crystal & symmetry & case & functional & result \\
\hline
Li2PtAl2 & R-3m & - & r2SCAN & n(Pt 5d) per atom summed over filled states 9.1; occupied Pt 5d band center relative to the Fermi level -4.01 eV; n(Al 3p) per atom summed over filled states 2.5; occupied Al 3p band center relative to the Fermi level -3.20 eV \\
W2MoCo3 & Pmm2, No. 25 & under biaxial strain of -1.2% in the (010) plane & HISS & calculated band gap 0.0 eV \\
LaSc3N4 & P4/mmm & on the lattice of YSc3N4 & PBEsol & calculated band gap 0.0 eV \\
YRuAl2 & Cmcm & - & PBEsol & volume 18 Å³ per atom \\
AuBi & Cmcm, No. 63 & - & r2SCAN & volume 24 Å³ per atom \\
kesterite-type Cu2ZnSnSe4 & - & missing Sn atom & r²SCAN with HSE06 band edges & unpaired-spin count for q = -2 2; unpaired-spin count for q = -3 1 \\
K2Be3Se4 & P2/c, No. 13 & - & r2SCAN & density-of-states mass of conduction electrons 0.47 mₑ; 300 K effective density of conduction-band states N_C 8e+18 cm⁻³; gap to the next-higher conduction band 0.44 eV; effective hole mass 1.4 mₑ; hole DOS mass m_dh 3.2 mₑ; 300 K effective density of valence-band states N_V 1.4e+20 cm⁻³ \\
La on AlAs(110) & - & - & r2SCAN & interface energy E_int -2.24 J m-2 \\